{"formula": "BaPdSb", "sg": "No. 187", "xc": "HSE", "unit-cell volume [Å³]": 90.56, "number of atoms in the cell": 3}
{"formula": "Hf2S2Se8Sn3", "sg": "No. 156", "xc": "rev-vdW-DF2", "unit-cell volume (15 atoms) [Å³]": 377.5}